Computed values

[DFT-PBEsol] NaAlTe₂ in I4/mcm, #140: volume of the conventional unit cell = 447.7 Å³, number of formula units Z = 4
[DFT-PBEsol] MoTi₃NbN₅ in I4mm, #107: volume of the conventional unit cell (Z = 2) = 193.8 Å³